{"compound": "Ba3Ir2O9", "space_group": "R-3m", "method": "r2SCAN meta-GGA", "ρ_calc [g/cc]": 7.98, "formation energy ΔEcp relative to the most competing phases [meV atom⁻¹]": 10, "cohesion energy [eV/atom]": 5.18}
{"compound": "SrN (strontium mononitride)", "space_group": "C2/m", "method": "r²SCAN+rVV10", "ρ_calc [g/cc]": 4.02, "formation energy ΔEcp relative to the most competing phases [meV atom⁻¹]": -9, "cohesion energy [eV/atom]": 4.11}
{"compound": "Lu3Co2Al3", "space_group": "Cmcm", "method": "r2SCAN meta-GGA", "ρ_calc [g/cc]": 8.01, "formation energy ΔEcp relative to the most competing phases [meV atom⁻¹]": 59, "cohesion energy [eV/atom]": 4.53, "density of states at the Fermi level [per eV per atom]": 0.50}
{"compound": "a-Fe0.79B0.11C0.05Si0.05", "method": "r2SCAN meta-GGA", "remark": "a learned potential made the glass", "volumetric mass density [g/cc]": 7.222, "average atomic coordination": 12.085, "average nearest-neighbor bond length [Å]": 2.496, "formation energy [eV/atom]": 0.059}
{"compound": "MnCoP8", "space_group": "C2/c", "method": "r2SCAN meta-GGA", "ρ_calc [g/cc]": 4.10, "cohesion energy [eV/atom]": 3.83, "density of states at the Fermi level [per eV per atom]": 0.044}
{"compound": "ZrFe3Ge2", "space_group": "P6_3/mmc", "method": "r2SCAN meta-GGA", "ρ_calc [g/cc]": 7.66, "formation energy ΔEcp relative to the most competing phases [meV atom⁻¹]": 38, "cohesion energy [eV/atom]": 4.88, "density of states at the Fermi level [per eV per atom]": 0.58}
{"compound": "melt-quenched amorphous Te0.4Se0.34Ge0.26", "method": "r²SCAN+rVV10", "remark": "a learned potential made the glass", "volumetric mass density [g/cc]": 4.841, "Young's modulus [GPa]": 17.167, "average atomic coordination": 2.553, "average nearest-neighbor bond length [Å]": 2.526, "formation energy [eV/atom]": -0.069}
{"compound": "Sr2Y3Te6", "space_group": "C2/m", "method": "r²SCAN+rVV10", "ρ_calc [g/cc]": 5.26, "formation energy ΔEcp relative to the most competing phases [meV atom⁻¹]": 13, "cohesion energy [eV/atom]": 4.70, "density of states at the Fermi level [per eV per atom]": 0.29}
{"compound": "amorphous Si94Ti6 oxide", "method": "r²SCAN+rVV10", "remark": "a learned potential made the glass", "volumetric mass density [g/cc]": 2.258, "Young's modulus [GPa]": 66.042, "average number of nearest neighbors per cation": 4.030, "average nearest-neighbor bond length [Å]": 1.633, "formation energy [eV/atom]": -2.986}
{"compound": "Ba4CuAgSi6", "space_group": "Fmm2", "method": "DFT (PBEsol)", "ρ_calc [g/cc]": 4.926, "average nearest-neighbor distance ⟨dNN⟩ [Å]": 2.734, "a [Å]": 8.412, "b [Å]": 9.815, "cell length c [Å]": 14.52, "average nearest-neighbor distance at the 3-coordinate Ag site [Å]": 2.502}
{"compound": "LaTi2Pd2", "space_group": "C2/m", "method": "r2SCAN meta-GGA", "ρ_calc [g/cc]": 7.09, "formation energy ΔEcp relative to the most competing phases [meV atom⁻¹]": 175, "cohesion energy [eV/atom]": 4.73, "density of states at the Fermi level [per eV per atom]": 0.82}
{"compound": "Sc2Ir", "space_group": "Fd-3m", "method": "r2SCAN meta-GGA", "ρ_calc [g/cc]": 8.12, "formation energy ΔEcp relative to the most competing phases [meV atom⁻¹]": 50, "cohesion energy [eV/atom]": 5.85, "density of states at the Fermi level [per eV per atom]": 1.07}
{"compound": "L12 La3In", "method": "r²SCAN+rVV10", "ρ_calc [g/cc]": 6.90, "formation energy ΔEcp relative to the most competing phases [meV atom⁻¹]": 5, "cohesion energy [eV/atom]": 4.23, "density of states at the Fermi level [per eV per atom]": 1.31}
{"compound": "Li2SrCaBi2", "space_group": "P-3m1", "method": "HSE06 hybrid DFT", "ρ_calc [g/cc]": 5.607, "average nearest-neighbor distance ⟨dNN⟩ [Å]": 3.005, "a [Å]": 4.851, "cell length c [Å]": 8.133, "average nearest-neighbor distance at the 3-coordinate Bi site [Å]": 2.818}
{"compound": "SrGaGe", "space_group": "P6_3/mmc", "method": "r2SCAN meta-GGA", "ρ_calc [g/cc]": 5.11, "formation energy ΔEcp relative to the most competing phases [meV atom⁻¹]": -11, "cohesion energy [eV/atom]": 3.47, "density of states at the Fermi level [per eV per atom]": 0.33}
{"compound": "melt-quenched amorphous Ge0.47S0.3Te0.14In0.09", "method": "r²SCAN+rVV10", "remark": "a learned potential made the glass", "volumetric mass density [g/cc]": 4.682, "Young's modulus [GPa]": 38.793, "average atomic coordination": 3.197, "average nearest-neighbor bond length [Å]": 2.536, "formation energy [eV/atom]": -0.113}